We ran r²SCAN on elpasolite Cs₂KInF₆ and found that its ratio of bulk to shear moduli (K/G) is 2.07, its speed of sound (longitudinal) is 3.71 km/s, its v_t is 2.01 km/s, its Debye-averaged speed of sound is 2.24 km/s, its Debye characteristic temperature is 247 K and its glass limit of κ_lat is 0.59 W/m-K.
When Hg3SSe2 (Cmc21) is calculated with PET-MAD-S 1.6 (machine-learned potential), the isotropic shear modulus μ (Hill approximation) is 12.85 GPa, the modulus of elasticity (Hill average) is 35.44 GPa, the Poisson's ratio ν_H in the Hill approximation is 0.379, the polycrystalline longitudinal sound velocity is 2.932 km/s, the polycrystalline transverse sound velocity is 1.294 km/s and the θ_D from the mean sound velocity is 142.3 K.
When Ca₃Hf₂TaN₆ (C2/m) is calculated with r²SCAN, the Ta quadrupolar coupling constant C_Q (absolute value) is 729 MHz and the highest pure quadrupole resonance frequency of tantalum is 156 MHz.
We ran r²SCAN on La₂Zn₃InAl₄ (P4̄m2) and found that its imaginary part of the interband dielectric function at 3 eV is 18 and its imaginary part of the interband dielectric function at 5 eV is 7.7.
When a (001)-oriented SrRhAl₄Si₂ surface (P4/mmm) is calculated with r²SCAN, the E_vac − E_F is 2.3 eV.
When TiPN₃ (Amm2) is calculated with r2SCAN shifted to the HSE06 gap, the n_a(589 nm) is 2.90, the refractive index n_b at 589 nm is 2.81 and the n (E ∥ c, λ = 589 nm) is 2.35.
When ReTiSe₄ (Cmmm) is calculated with PET-OMat-S (machine-learned potential), the average volume per atom is 22 Å³ per atom.
We ran r2SCAN+rVV10 on IrBi2 (P21/c) and found that its 400–700 nm absorption cross section per volume of a sphere in water in the small-particle limit is 8.0 μm²/μm³ and its 700–1350 nm absorption cross section per volume of a sphere in water in the small-particle limit is 3.1 μm²/μm³.
We ran r²SCAN on La₂Ta₂O₇F₂ (C2/m) and found that its ratio of bulk to shear moduli (K/G) is 2.45, its speed of sound (longitudinal) is 5.38 km/s, its v_t is 2.76 km/s, its Debye-averaged speed of sound is 3.10 km/s, its Debye characteristic temperature is 380 K and its glass limit of κ_lat is 1.0 W/m-K.
When the (110) surface of MgRuCoSi (F-43m) (8.2 Å film) is calculated with r²SCAN, the average nearest-neighbour interatomic distance is 2.436 angstrom, the geometric slab thickness excluding atomic radii is 7.304 angstrom and the shortest interatomic distance is 2.378 angstrom.
When Cs₅CuO₂Te (P4/mmm) (at 0.5 GPa) is calculated with r²SCAN, the a-axis lattice constant is 5.920 angstrom, the length of lattice vector c is 9.478 angstrom, the mass density is 4.438 g/cm³, the average nearest-neighbour interatomic distance is 2.686 angstrom, the minimum first-shell coordination distance d_min of Cs is 2.955 angstrom and the first-shell Cs bond distance (max.) is 2.981 angstrom.
We ran r2SCAN+rVV10 on RbHoMgBr₆ (P3̄1c) and found that its average volume per atom is 35 Å³ per atom.
When a Ca antisite on the Ga site (Ca_Ga) in calcium gallium sulfide (Fddd) (site 32h at 0.09 0.3 0.25) is calculated with HSE (remark: further charges may be stable), the (-1/0) defect level above the top of the valence band is 0.75 eV and the (-1/0) defect level below the bottom of the conduction band is 3.20 eV.
We ran HSE on Au₂SnS₃ (Cmc2₁) and found that its calculated band gap is 2.0 eV.
We ran HSE03 on MgTaIr2 (P4/mmm) and found that its average DOS within approximately ±0.2 eV of the Fermi level is 0.451 states/eV per atom and its average v_F is 6.753 10⁵ m/s.
Experimentally, Fe (Im-3m) has a mean surface energy of 2.17 J/m². When a (101̄0)-oriented elemental iron surface (P6/mmm) (7.8 Å film) is calculated with GGA-PBEsol (remark: doubtful), the E_surf is 3.0 J/m2.
When TaNb₂Ru₃ (Pmma) is calculated with r²SCAN, the tantalum electric field gradient (V_zz) is 8.00 ×10²¹ V/m², the η_Q(Ta) is 0.28, the Ta quadrupolar coupling constant C_Q (absolute value) is 613 MHz, the highest pure quadrupole resonance frequency of tantalum is 130 MHz, the niobium electric field gradient (V_zz) is -1.75 ×10²¹ V/m² and the η_Q(Nb) is 0.06.
When Sr₃La₃Si₄ (Amm2) is calculated with r²SCAN (remark: metallic, and in good metals electrons carry most of the heat), the ratio of bulk to shear moduli (K/G) is 1.49, the speed of sound (longitudinal) is 4.52 km/s, the v_t is 2.69 km/s, the Debye-averaged speed of sound is 2.98 km/s, the Debye characteristic temperature is 286 K and the glass limit of κ_lat is 0.57 W/m-K.
We ran r2SCAN+rVV10 on VO(AsO4) (P21/c) and found that its nearest-neighbour V–O distance is 1.56 angstrom and its nearest-neighbour As–O distance is 1.68 angstrom.
When double perovskite NaLa₂TaO₆ is calculated with HSE, the calculated band gap is 5.7 eV.
When free carriers (electrons) in BaLa₂PdO₅ (P4/mbm) is calculated with HSE06+SOC, the Seebeck coefficient S at T = 300 K and doping concentration 1e+18 cm⁻³ is -783 uV/K, the Seebeck coefficient S at T = 300 K and doping concentration 1e+19 cm⁻³ is -585 uV/K, the Seebeck coefficient S at T = 300 K and doping concentration 1e+20 cm⁻³ is -386 uV/K and the Seebeck coefficient S at T = 300 K and doping concentration 1e+21 cm⁻³ is -187 uV/K.
When KFe₂Br₈ (C2/m) is calculated with r2SCAN+U+rVV10, the heat of formation is -0.7 eV atom⁻¹.
We ran r2SCAN+rVV10 on AgMg₂GeTe₄ (I4̄2m) and found that its CIELAB lightness L* is 56, its redness (a*) is 6, its b* value is 0.00 and its C* (CIELAB color) is 6.
We ran r2SCAN+rVV10 on Na₃CeU₂Se₆ (C2/m) and found that its effective density of states in the valence band at 300 K is 5.3e+20 cm^-3, its energy offset ΔE to the next same-spin valence band is 0.00 eV and its separation of the valence-band edges of the two spin channels is 2.19 eV.